According to r2SCAN with HSE06 band edges, interstitial O in La2Zn2O5 [Pnma] (remark: further charges may be stable) has a unpaired electrons (charge 0) of 0.00, a unpaired electrons (charge -1) of 1 and a unpaired electrons (charge -2) of 0.00. At the HSE06 hybrid DFT level, PdMn2CsBr8 [P-1] shows a theoretical band gap of 1.3 eV. According to PET-OMat-S (machine-learned potential), Sr5N2Se2 [C2/m] (at 4 GPa) has a volume of 25 Å³ per atom. At the r2SCAN with HSE06 band edges level, Pb on the Bi site in AgBi3O10P2 [P1] (Wyckoff position 1a (0.18, 0.59, 0.07)) (remark: further charges may be stable) shows a unpaired electrons (charge 0) of 1 and a unpaired electrons (charge -1) of 0.00. At the DFT (PBEsol) level, tetragonal lead titanium oxide [P4mm] shows a lowest optical phonon at the zone centre (negative if imaginary) of 93.61 cm⁻¹. At the DFT (PBEsol) level, ordered In0.8Al0.2P0.6Sb0.4 [I-4m2] (remark: without LO-TO splitting) shows a highest zone-center phonon of 338 cm⁻¹. According to r2SCAN+U, vanadium(III) oxyfluoride [P21] (at 600 kelvin) has a frequency below which heat is carried (50%) of 102 cm-1 and a frequency below which heat is carried (90%) of 220 cm-1. At the r2SCAN meta-GGA level, TaNb6WC4 [P3m1] (-1% biaxial strain in the (0001) plane) shows a volume of 14 Å³ per atom. According to r2SCAN meta-GGA, Am2BrF4 [R-3m] has a magnetic moment of 1.9 μB per atom. According to r2SCAN meta-GGA, a neutral Co vacancy (next to 8 Co, 2 Ta and 2 Ti) in ordered TiTa0.5Nb0.5Co6 [P4/mmm] (32-atom supercell) has a mean outward shift of the defect site's first shell of neighbours of -0.025 Å and a largest shift of a host atom of 0.099 Å. At the r2SCAN meta-GGA level, monoclinic Cu2SiS3 [Cc] shows a distance to the next valence band of 0.06 eV. At the r2SCAN meta-GGA level, Sc3Ir5B2 [P4/mbm] shows a theoretical band gap of 0.0 eV. According to r2SCAN+rVV10 with HSE06 band edges, HoAs(100)/ScF3(110), fit 3 (remark: this method failed a lab check: a barrier's change between two metals on one substrate; 4f levels left out) has an electron barrier of 0.834 eV and a hole barrier of 7.96 eV. According to r2SCAN meta-GGA, La3Ag2In4 [C2/m] has a nearest neighbours (Ag–In) of 2.84 Å, a nearest neighbours (La–In) of 3.28 Å and a nearest neighbours (La–Ag) of 3.33 Å. At the PET-OMat-S (machine-learned potential) level, PtY2 (001) [Pnma] (4.4 Å thick) shows a surface energy of 0.6 J/m². At the r2SCAN meta-GGA level, a random alloy of Lu0.5Bi0.5VO4 [I41/amd] shows a formation energy of -2.7 eV per atom.